According to r2SCAN+rVV10, C3H9Li2NO7S (space group P-1, triclinic) has a CBM effective mass of 13.00 mₑ.
At the r2SCAN meta-GGA level, RbTlAgF6 (space group C2, monoclinic) shows a CBM effective mass of 40.00 mₑ.
According to GAM, Ga7P3As4 (space group R3m, rhombohedral) has a CBM effective mass of 0.09 mₑ.
According to r2SCAN+rVV10, CsRbKH3 (space group P21/m) has a CBM effective mass of 0.59 mₑ.
At the DFT (PBEsol) level, Cs2KYBr6 (space group Fm-3m) (+1.2% biaxial strain in the (001) plane) (remark: doubtful: two programs disagree under PBEsol) shows a CBM effective mass of 0.76 mₑ.
At the r2SCAN+rVV10 level, RbIn4I5 (space group I4/m) shows a CBM effective mass of 0.40 mₑ.
At the r2SCAN meta-GGA level, Zn3As2 (space group P42/nmc, tetragonal) shows a CBM effective mass of 0.14 mₑ.
At the r2SCAN+rVV10 level, Fr2PoCl6 (space group Fm-3m, cubic) shows a CBM effective mass of 0.70 mₑ.